Simulation summary

With DFT-PBEsol, we obtain for HgZnSi₂Bi₄ (space group #82) an elastic stiffness c33 of 57.09 GPa, an elastic stiffness c44 of 22.65 GPa, a Hill-averaged Poisson ratio of 0.329, a polycrystalline longitudinal sound velocity of 2.964 km s⁻¹, a transverse wave speed c_T in a polycrystalline solid of 1.498 km s⁻¹ and a Debye temperature (elastic) of 157.9 K.

With DFT-HSE06, we obtain for a (001)-oriented surface of Ta₅Ru₆Pt (space group #71) (19.0-Å-thick slab) (remark: doubtful: it includes the strain energy of another functional's geometry) a specific surface energy of 3.04 J m-2.

Calculations on Ti3HfMn4 (space group Fmmm) (on the lattice of Ti3TaMn4) with DFT-HSE06 yield a calculated E_gap of 0.00 eV.

Calculations on aurivilliusite (Hg₂OI) with r2SCAN+rVV10 yield a C44 of 5.9 GPa, a C55 of 5.4 GPa, a C66 of 6.6 GPa, a C15 of 5.7 GPa, a C25 of 2.1 GPa and a C35 of 0.7 GPa.

Calculations on Ga vacancy in InGa3N4 (space group Cm) (site 2a at 0.75 0 0.09) with DFT-HSE06 (remark: further charges may be stable) yield an ε(-/2-) − E_v of 1.67 eV, an E_c − ε(-/2-) of 0.51 eV, an ε(2-/3-) − E_v of 1.86 eV and an E_c − ε(2-/3-) of 0.32 eV.

With r2SCAN+U, we obtain for Cs₂NiMnO₄ (space group #3) a shear modulus G of 21 GPa and an E of 57 GPa.

Calculations on UCuAsN (space group P4/nmm) with DFT-r2SCAN yield a magnitude of the spin contribution to the uranium magnetic moment in the presence of SOC of 0.97 Bohr magnetons and a total m_s (with SOC) of 0.96 μB per formula unit.

Calculations on KTlZnBr4 (space group P21/m) with r2SCAN shifted to the HSE06 gap with spin–orbit coupling yield a direct absorption edge (α = 1 μm⁻¹) of 4.51 eV, a calculated offset of the absorption onset above the band gap of 0.03 eV, a direct absorption edge (α = 10 μm⁻¹) of 4.63 eV, a direct-transition absorption coefficient α(589 nm) of 0.00 per μm and an ideal solar cell efficiency for a 0.5 μm thick absorber with direct absorption only of 0.0 %.

Calculations on zinc-blende GeC (space group #216) with HSEsol yield a calculated E_gap of 2.32 eV.

With DFT-r2SCAN, we obtain for Y₆MoO₁₂ (space group #148) a principal EFG component V_zz at the Y site of -13.6 ×10²¹ V/m², an EFG asymmetry parameter η at the Y site of 0.38, a principal EFG component V_zz at the Mo site of 6.12 ×10²¹ V/m², an EFG asymmetry parameter η at the Mo site of 0.00, a modulus of the molybdenum nuclear quadrupole coupling e²Qq/h of 3.25 MHz and a Mo NQR frequency ν_NQR (highest line) of 0.976 MHz.

With r2SCAN+rVV10, we obtain for Fm3̄m BaS (100) with a Fm3̄m CrN (100) overlayer a work of separation W_sep of 0.70 J m-2, a shortest nearest-neighbour distance across the interface of 2.58 Å and an interface dipole (ID) of 0.95 eV.

Calculations on a (001)-oriented surface of SnN₂ (space group #205) (7.6-Å-thick slab) with DFT-HSE06 yield a nearest-neighbor distance averaged over all atoms of 1.685 Å, a film thickness t from the outermost nuclear positions of 5.993 Å and a min. internuclear distance of 1.456 Å.

Calculations on In3AlN3Sb (space group P3m1) (on the lattice of In3AlN3As) with HISS yield a mean density of states in a window of roughly ±0.2 eV centred on E_F of 0.122 states/eV per atom.

Calculations on rock-salt NiO (under biaxial strain of +1.6% in the (001) plane) with revTPSS (remark: not the ground state) yield a magnetic moment per atom of 0.99 μB per atom.

With r2SCAN shifted to the HSE06 gap with spin–orbit coupling, we obtain for TlBe₂(BO₃)F₂ (space group #155) a direct absorption edge (α = 1 μm⁻¹) of 6.28 eV, a calculated offset of the absorption onset above the band gap of 0.89 eV, a direct absorption edge (α = 10 μm⁻¹) of 6.33 eV, a direct-transition absorption coefficient α(589 nm) of 0.00 per μm and an ideal solar cell efficiency for a 0.5 μm thick absorber with direct absorption only of 0.0 %.

Calculations on ThPuBr₅ (space group #11) with r2SCAN+rVV10 yield a magnetic moment per atom of 0.00 μB per atom.

Calculations on BaSrAgSn (space group #216) with DFT-r2SCAN yield a shortest Ba–Ag distance of 3.53 Å, a shortest Sr–Ag distance of 3.53 Å and a shortest Sr–Sn distance of 3.53 Å.

Calculations on La₂Rh₄IrB₄ (space group #69) with DFT-r2SCAN yield a principal EFG component V_zz at the La site of 20.1 ×10²¹ V/m², an EFG asymmetry parameter η at the La site of 0.99, a modulus of the lanthanum nuclear quadrupole coupling e²Qq/h of 100 MHz, a La NQR frequency ν_NQR (highest line) of 19.2 MHz, a principal EFG component V_zz at the B site of 0.65 ×10²¹ V/m² and an EFG asymmetry parameter η at the B site of 0.92.

Calculations on Si₀.₉₃Al₀.₀₇O₀.₅₉N₀.₉₂ glass with r2SCAN+rVV10 (remark: a learned potential made the glass) yield a κ_min (Cahill-Pohl, 300 K) of 1.5 W/m·K, a high-temperature amorphous limit of thermal conductivity (Cahill–Pohl) of 2.0 W/m·K, a longitudinal acoustic velocity of 8.58 km s⁻¹ and a S-wave velocity of 5.05 km s⁻¹.

With r2SCAN+rVV10, we obtain for GeSnO₂Br₂ (space group #99) a ρ of 5.863 g/cc, a nearest-neighbor distance averaged over all atoms of 2.435 Å, an a of 3.643 Å, a unit cell dimension c of 8.179 Å and a mean bond length between the Ge site and its 4 nearest neighbours of 2.148 Å.

Calculations on Sr₂CuPtO₆ (space group #87) with r2SCAN+U yield a shortest Cu–O distance of 1.95 Å, a shortest Pt–O distance of 1.95 Å and a shortest Sr–O distance of 2.58 Å.

With r2SCAN+rVV10, we obtain for CsSb₂S₄ (space group #2) a m_h* at 18° from [110] of 0.91 mₑ, a m_h* at 13° from [11̄1̄] of 1.1 mₑ and a m_h* at 7° from [11̄1] of 2.7 mₑ.

With DFT-r2SCAN, we obtain for La₄Zn₂N (space group #12) a L* of 82, a redness (a*) of -1, a b* coordinate in CIELAB colour space of 10 and a C*_ab of 10.

With DFT-r2SCAN, we obtain for CaHf₂F₁₁ (space group #72) a plasma frequency ω_p of 0.48 eV, an rms electron group velocity at E_F of 0.40 ×10⁵ m/s, an electrical resistivity times electron MFP of 94.9 ×10⁻¹⁶ Ω m², a minimum unscreened plasma frequency of 0.42 eV, a maximum plasma frequency of 0.51 eV and a ρ × λ (best axis) of 78.1 ×10⁻¹⁶ Ω m².